First-principles data

Q: What does r2SCAN+rVV10 give for Rb$_{3}$AsTe$_{3}$ [No. 2]?
A: The cell volume V (Z = 2) is 569.4 Å³ and the volume per atom is 40.67 Å³.

Task: estimate the DFT (r2SCAN) result for La3FeC4 [C2/m].
Answer: unit-cell volume 276.6 Å³ and number of formula units Z 2

Task: estimate the PET-OMat (a learned potential that was trained on PBE), at its own relaxed structure and not DFT's result for Ni$_{2}$P [No. 189].
Answer: unit cell volume (9 atoms) 99.99 Å³

Q: What does r2SCAN+U give for K$_{13}$Fe$_{4}$O$_{17}$ [No. 79]?
A: The unit cell volume (68 atoms) is 1209 Å³ and the volume per atom is 17.78 Å³.

Q: What does DFT-LDA give for MoGe$_{2}$ [No. 180]?
A: The unit cell volume is 130.7 Å³ and the number of formula units Z is 3.

Q: What does DFT (PBEsol) give for suredaite (PbSnS$_{3}$)?
A: The unit-cell volume (20 atoms) is 460.1 Å³ and the volume per atom is 23.00 Å³.

Task: estimate the CHGNet 0.3.0 (machine-learned potential) result for Pb$_{3}$S$_{2}$Te [No. 164].
Answer: cell volume 357.3 Å³ and number of atoms in the cell 12

Q: What does r2SCAN+SOC give for Cd$_{2}$Zn$_{2}$STe$_{3}$ [No. 38]?
A: The volume of the conventional unit cell is 468.4 Å³ and the number of formula units Z is 2.

Task: estimate the DFT (PBEsol) result for anticotunnite Na$_{2}$S.
Answer: unit-cell volume 252.2 Å³ and number of atoms in the cell 12

Task: estimate the r2SCAN+rVV10 result for rock-salt MnTe [No. 225].
Answer: unit cell volume 194.4 Å³, number of atoms in the cell 8 and volume per atom 24.30 Å³

Q: What does DFT (r2SCAN) give for K2HgSnTe4 [I-42m]?
A: The volume of the conventional unit cell (Z = 2) is 562.6 Å³.

Q: What does HSE03 give for Cr4Pd [Fmmm]?
A: The volume of the conventional unit cell (20 atoms) is 240.0 Å³.

Task: estimate the OFR2 result for TaNb4N5 [Amm2].
Answer: unit cell volume 215.2 Å³ and number of formula units Z 2

Q: What does PET-OMAD-S (machine-learned potential) give for CuAgIn$_{4}$Sn$_{4}$ [No. 38]?
A: The unit cell volume is 463.9 Å³ and the number of formula units Z is 2.

Task: estimate the DFT (PBEsol) result for C15 ScNi$_{2}$.
Answer: unit cell volume (Z = 8) 316.2 Å³

Task: estimate the DFT (PBEsol) result for MgCdZnO$_{3}$ [No. 8].
Answer: cell volume 156.9 Å³ and number of formula units Z 2